We ran DFT (r2SCAN) on Ca3N2 (C2/m, #12) (at 300 kelvin) and found that its a-axis lattice thermal conductivity of a single 100 nm grain is 2.7 W/mK, its intragrain lattice thermal conductivity along b for a grain size of 100 nm is 3.0 W/mK and its intragranular κ_lat along the c axis (grain size 100 nm) is 2.2 W/mK. When ordered MgTe0.8S0.2 (I-4m2, #119) (at 300 kelvin) is calculated with r2SCAN+rVV10, the 50% quantile of the κ_L-weighted phonon frequency distribution is 36 cm⁻¹ and the 90% quantile of the κ_L-weighted phonon frequency distribution is 78 cm⁻¹. We ran r2SCAN+rVV10 on the (210) surface of CdBeTe2 (Pna21) and found that its surface formation energy is 0.4 J/m^2. When Pt_{Zr} (3-fold site) in hexagonal ZrO (Pt doping level: 16.7%) is calculated with DFT (r2SCAN), the electronic density of states near the Fermi level (within about 0.4 eV) is 0.336 states/eV per atom. When InCr(BO3)2 (R-3) is calculated with r2SCAN+U, the effective hole mass parallel to the ab plane is 4.1 m0 and the c-axis hole effective mass is 2.6 m0. When holes in AgAuTe (C2/m, #12) is calculated with HSE06 with spin–orbit coupling, the max. power factor/τ (T = 300 K) is 2.0 ×10¹⁰ W/(m K² s), the max. power factor/τ (T = 600 K) is 7.3 ×10¹⁰ W/(m K² s) and the max. power factor/τ (T = 900 K) is 13 ×10¹⁰ W/(m K² s). We ran SOGGA on RhPdNi2Ge2 (P4mm, #99) and found that its electronic density of states near the Fermi level (within about 0.4 eV) is 0.429 states/eV per atom. We ran BEEF-vdW on In4NAs2Sb (I-4, #82) and found that its cell volume per atom is 28 Å3/atom. We ran DFT (r2SCAN) on Lu2GeO5 (Pnma, #62) (at 300 kelvin) and found that its median mean free path of heat carriers is 96 nm, its median speed of heat-carrying phonons is 2.9 km/s and its κ-weighted median phonon relaxation time is 30 ps. When C6H12Li2O12S2 (P-1) is calculated with r2SCAN+rVV10, the elastic constant C24 is 3.6 GPa, the elastic constant C25 is -2.5 GPa, the elastic constant C26 is 1.3 GPa, the elastic constant C34 is 10.0 GPa, the elastic constant C35 is -14.9 GPa and the elastic constant C36 is 0.0 GPa. When YFe5Al7 (Imm2, #44) is calculated with DFT (r2SCAN), the Fe–Al nearest-neighbor distance is 2.49 Å, the nearest-neighbour spacing d(Fe–Fe) is 2.49 Å and the Y–Al nearest-neighbor distance is 2.92 Å. We ran DFT (r2SCAN) on Ti4RhPd (P4/mmm) and found that its cell volume per atom is 16 Å3/atom. When a neutral Cu vacancy in Ba3Mg2Cu2Sb4 (P-3m1) (44-atom cell, from the pure elements) is calculated with r2SCAN+D3(BJ), the E_form is 0.3 eV. When BiSnBS4 (P2_1, #4) is calculated with r2SCAN+rVV10 and r2SCAN, the elastic constant C11 is 37.5 GPa, the elastic constant C12 is 3.7 GPa, the elastic constant C13 is 12.8 GPa, the elastic constant C22 is 105 GPa, the elastic constant C23 is 3.4 GPa and the elastic constant C33 is 41.8 GPa. We ran DFT (r2SCAN) on Ti4PTe5 (C2/m, #12) and found that its imaginary dielectric function ε_2 (interband only) at 3 eV is 13 and its imaginary dielectric function ε_2 (interband only) at 5 eV is 7.3. We ran r2SCAN+U on K2CdNp3O12 (P-1, #2) and found that its mean atoms-in-molecules (AIM) basin volume for K is 22.1 Å³, its mean atoms-in-molecules (AIM) basin volume for Cd is 14.4 Å³, its mean atoms-in-molecules (AIM) basin volume for Np is 13.8 Å³ and its mean atoms-in-molecules (AIM) basin volume for O is 16.7 Å³.